a Ti2GaC(0001) contact to Ba3P4(010) was studied in r²SCAN+rVV10 with HSE06 band edges (remark: this method failed a lab check: a barrier's change between two metals on one substrate), where its electron barrier equals 0.432 eV and its hole barrier equals 0.639 eV.

Within r²SCAN, Y4C3 in I-43d (remark: signs depend on the cell's orientation) is found to have a piezoelectric stress coefficient (e14) of 3.11 C/m².

The (001) facet of ordered Mg0.5Cd0.5SiP2 in No. 82 (terminated by a half layer of CdSi, with 2 P beneath, from the bulk band edges) was studied in r²SCAN, where its surface electron affinity equals 3.50 eV.

ivsite (HNa3O8S2) was studied in r²SCAN, where its electron density of states mass equals 0.57 m_e, its effective density of conduction states at 300 K equals 1.1e+19 per cm³, its distance to the next conduction band equals 1.34 eV, its hole mass equals 23 m_e, its hole density of states mass equals 15 m_e and its effective density of valence states at 300 K equals 1.5e+21 per cm³.

Within GGA-PBEsol, SnSi3CGe3 in Pmm2 is found to have a bulk modulus of 88 GPa.

Within PBEsol+DMFT at 600 K with a fixed double counting, AsNbNi in No. 62 (double counting: fixed, bands: pbesol, kelvin: 600) is found to have a magnetic ions' share of the states at the poorer edge of the gap by DMFT, taken as 0 if there is no gap or a wide band sets it of 0.00 %.

AsCs2S5 in No. 2 was studied in r²SCAN with spin–orbit coupling, where its valence spin splitting equals 0.00 meV, its valence spin splitting coefficient α equals 0.00 eV Å, its conduction spin splitting equals 0.00 meV and its conduction spin splitting coefficient α equals 0.00 eV Å.

WMoSiN in Pmm2 was studied in r²SCAN, where its volume equals 12.8 Å³/atom.